Computed values

MgRhAl5 (P4/mmm) by r2SCAN → states at the Fermi level per eV per atom of its element (Rh 4d) 0.29, states at the Fermi level per eV per atom of its element (Al 3p) 0.24
hexagonal TiNiGa (P-6m2, hexagonal) by r2SCAN → states at the Fermi level per eV per atom of its element (Ti 3d) 0.77, states at the Fermi level per eV per atom of its element (Ni 3d) 0.37, states at the Fermi level per eV per atom of its element (Ga 4s) 0.014, states at the Fermi level per eV per atom of its element (Ga 4p) 0.19
monoclinic Sr3Ni2Ge4 (C2/m, monoclinic) by r2SCAN → states at the Fermi level per eV per atom of its element (Sr 4d) 0.26, states at the Fermi level per eV per atom of its element (Ni 3d) 0.51, states at the Fermi level per eV per atom of its element (Ge 4s) 0.026, states at the Fermi level per eV per atom of its element (Ge 4p) 0.33
L10 PdZn (P4/mmm, tetragonal) by r2SCAN → states at the Fermi level per eV per atom of its element (Pd 4d) 0.17, states at the Fermi level per eV per atom of its element (Zn 3d) 0.007
monoclinic Mg2NbPd8 (C2/m, monoclinic) by r2SCAN → states at the Fermi level per eV per atom of its element (Nb 4d) 1.55, states at the Fermi level per eV per atom of its element (Pd 4d) 0.33
orthorhombic Co3O5F (Pmn21, orthorhombic) by r²SCAN+U → states at the Fermi level per eV per atom of its element (Co 3d) 0.22, states at the Fermi level per eV per atom of its element (O 2p) 0.22, states at the Fermi level per eV per atom of its element (F 2p) 0.012
hexagonal LaYMg6 (P-6m2, hexagonal) by r2SCAN → states at the Fermi level per eV per atom of its element (La 5d) 2.28, states at the Fermi level per eV per atom of its element (La 4f) 0.078, states at the Fermi level per eV per atom of its element (Y 4d) 1.98
tetragonal Au2Zn2Sb (I4/mmm, tetragonal) by r2SCAN → states at the Fermi level per eV per atom of its element (Au 5d) 0.087, states at the Fermi level per eV per atom of its element (Zn 3d) 0.006, states at the Fermi level per eV per atom of its element (Sb 5s) 0.021, states at the Fermi level per eV per atom of its element (Sb 5p) 0.84
orthorhombic KCuAm2Se4 (Cmcm, orthorhombic) by r²SCAN+rVV10 → states at the Fermi level per eV per atom of its element (Cu 3d) 0.27, states at the Fermi level per eV per atom of its element (Am 6d) 0.093, states at the Fermi level per eV per atom of its element (Am 5f) 1.65, states at the Fermi level per eV per atom of its element (Se 4p) 0.31
monoclinic Hf3Fe2Ga4 (C2/m, monoclinic) by r2SCAN → states at the Fermi level per eV per atom of its element (Hf 5d) 0.53, states at the Fermi level per eV per atom of its element (Fe 3d) 0.60, states at the Fermi level per eV per atom of its element (Ga 4s) 0.010, states at the Fermi level per eV per atom of its element (Ga 4p) 0.13
triclinic Ag4Au2Ga (P-1, triclinic) by r2SCAN → states at the Fermi level per eV per atom of its element (Ag 4d) 0.052, states at the Fermi level per eV per atom of its element (Au 5d) 0.085, states at the Fermi level per eV per atom of its element (Ga 4s) 0.12, states at the Fermi level per eV per atom of its element (Ga 4p) 0.53
Y2MgNi2 (Cmmm) by r2SCAN → states at the Fermi level per eV per atom of its element (Y 4d) 0.89, states at the Fermi level per eV per atom of its element (Ni 3d) 0.39
orthorhombic Ti3Nb2Ir (Cmmm, orthorhombic) by r2SCAN → states at the Fermi level per eV per atom of its element (Ti 3d) 0.97, states at the Fermi level per eV per atom of its element (Nb 4d) 1.07, states at the Fermi level per eV per atom of its element (Ir 5d) 0.19
La3Ni4Cu2 (C2/m) by r2SCAN → states at the Fermi level per eV per atom of its element (La 5d) 0.70, states at the Fermi level per eV per atom of its element (La 4f) 0.049, states at the Fermi level per eV per atom of its element (Ni 3d) 0.57, states at the Fermi level per eV per atom of its element (Cu 3d) 0.11
rhombohedral Ba2Ag2Au15 (R-3m, rhombohedral) by r2SCAN → states at the Fermi level per eV per atom of its element (Ba 5d) 0.28, states at the Fermi level per eV per atom of its element (Ag 4d) 0.018, states at the Fermi level per eV per atom of its element (Au 5d) 0.058
TaNi2Zn (P4/mmm) by r2SCAN → states at the Fermi level per eV per atom of its element (Ta 5d) 0.76, states at the Fermi level per eV per atom of its element (Ni 3d) 0.54, states at the Fermi level per eV per atom of its element (Zn 3d) 0.009
orthorhombic LaMg4Co (Pmma, orthorhombic) by r2SCAN → states at the Fermi level per eV per atom of its element (La 5d) 0.71, states at the Fermi level per eV per atom of its element (La 4f) 0.069, states at the Fermi level per eV per atom of its element (Co 3d) 0.53
monoclinic CrNi6Rh2 (C2/m, monoclinic) by r2SCAN → states at the Fermi level per eV per atom of its element (Cr 3d) 1.17, states at the Fermi level per eV per atom of its element (Ni 3d) 1.20, states at the Fermi level per eV per atom of its element (Rh 4d) 0.76
rhombohedral Ca2Mg15In2 (R-3m, rhombohedral) by r2SCAN → states at the Fermi level per eV per atom of its element (Ca 3d) 0.60, states at the Fermi level per eV per atom of its element (In 5s) 0.040, states at the Fermi level per eV per atom of its element (In 5p) 0.38
hexagonal YMg5 (P6/mmm, hexagonal) by r2SCAN → states at the Fermi level per eV per atom of its element (Y 4d) 1.44
CaMg2Ag (Cmcm) by r2SCAN → states at the Fermi level per eV per atom of its element (Ca 3d) 0.66, states at the Fermi level per eV per atom of its element (Ag 4d) 0.026
orthorhombic SrInBi (Pnma, orthorhombic) by r²SCAN+rVV10 → states at the Fermi level per eV per atom of its element (Sr 4d) 0.094, states at the Fermi level per eV per atom of its element (In 5s) 0.057, states at the Fermi level per eV per atom of its element (In 5p) 0.15, states at the Fermi level per eV per atom of its element (Bi 6s) 0.017, states at the Fermi level per eV per atom of its element (Bi 6p) 0.12
HfCuGe2 (P4/nmm) by r2SCAN → states at the Fermi level per eV per atom of its element (Hf 5d) 0.68, states at the Fermi level per eV per atom of its element (Cu 3d) 0.13, states at the Fermi level per eV per atom of its element (Ge 4s) 0.019, states at the Fermi level per eV per atom of its element (Ge 4p) 0.25
MoMnPt2 (P4/mmm) by r2SCAN → states at the Fermi level per eV per atom of its element (Mo 4d) 0.54, states at the Fermi level per eV per atom of its element (Mn 3d) 0.26, states at the Fermi level per eV per atom of its element (Pt 5d) 0.25